Compound, Symmetry, Method, Remark, Result
NaSrHfNbO6, F-43m, DFT (r2SCAN), -, unit cell volume 524.0 Å³; number of atoms in the cell 40
Y3LuGa2B2, "Cm, no. 8", SG4, -, unit-cell volume 307.7 Å³; number of atoms in the cell 16; volume per atom 19.23 Å³
AgNbS3, P-1, r2SCAN+rVV10, -, unit-cell volume (10 atoms) 190.2 Å³
LiInO2, "R3m, no. 160", DFT (r2SCAN), -, conventional cell volume (hexagonal axes) 137.9 Å³; number of atoms in the cell 12
In2(C2O4)(SeO3)2·4H2O, "P-1, no. 2", r2SCAN+rVV10, -, volume of the conventional unit cell (28 atoms) 294.6 Å³
RuMo3N4, "P-6m2, no. 187", DFT-PBEsol, -, volume of the unit cell 79.00 Å³; number of formula units Z 1
Ge2Si, P-3m1, DFT-PBEsol, -, cell volume V (Z = 2) 130.6 Å³
Be, "P6_3/mmc, no. 194", DFT-PBEsol, -, cell volume 15.73 Å³; number of atoms in the cell 2
Ba3SiO5, "I4/mcm, no. 140", MACE-MPA-0+D3(BJ) (machine-learned potential), -, volume of the unit cell 613.5 Å³; number of formula units Z 4
TaRh2, "Cmcm, no. 63", PET-MAD-S 1.6 (machine-learned potential), -, volume of the conventional unit cell (12 atoms) 180.4 Å³; volume per atom 15.03 Å³
Cu2B3N3I2, "P321, no. 150", r2SCAN+rVV10, -, cell volume V 171.3 Å³; number of atoms in the cell 10
MnAgAu2S4, "I-42m, no. 121", hybrid DFT (HSE06), -, volume of the unit cell 354.2 Å³; number of formula units Z 2; volume per atom 22.14 Å³
B1 CsCl, -, DFT-PBEsol, -, cell volume (8 atoms) 326.5 Å³
AgGaGeSe4, "I-4, no. 82", hybrid DFT (HSE06), -, unit-cell volume (Z = 2) 360.4 Å³
Pt3Cu, "Pmmm, no. 47", MACE-MPA-0 (machine-learned potential), -, unit-cell volume (4 atoms) 59.24 Å³; volume per atom 14.81 Å³
CaZr2Ir2, "Fmmm, no. 69", BEEF-vdW, -, unit cell volume (20 atoms) 458.1 Å³
Cs3Sc2H9, "R-3c, no. 167", DFT (r2SCAN), -, "cell volume (hexagonal axes, 84 atoms) 1630 Å³"
Zr6AlGa2C3, "C2/m, no. 12", DFT (r2SCAN), -, volume of the conventional unit cell 408.5 Å³; number of formula units Z 2
KMgAs, "P4/nmm, no. 129", PET-MAD-S 1.6 (machine-learned potential), -, conventional cell volume 160.5 Å³; number of atoms in the cell 6
Ta2NiGe, P21/m, DFT (r2SCAN), -, unit cell volume 122.2 Å³; number of formula units Z 2
AgCr2BiBr8, I422, r2SCAN+rVV10, not the ground state, unit-cell volume 657.0 Å³; number of formula units Z 2
SnO2, "P6_222, no. 180", PET-MAD-S 1.6+D3(BJ) (machine-learned potential), -, unit cell volume (Z = 3) 201.3 Å³; volume per atom 22.37 Å³
Ga8SbAs7, "F-43m, no. 216", hybrid DFT (HSE06), -, volume of the conventional unit cell 1515 Å³; number of atoms in the cell 64
La2Zn2Cu, "C2/m, no. 12", hybrid DFT (HSE06), -, cell volume V 478.3 Å³; number of atoms in the cell 20